## MnAmTeO6 (C2/c)
r²SCAN+U shifted to the HSE06 gap results
refractive index at long wavelengths: 2.13
electronic permittivity: 4.53
refractive index at 589 nm: 2.34
birefringence at long wavelengths: 0.141
birefringence at 589 nm: 0.194
onset of direct absorption at 1 per μm: 2.52 eV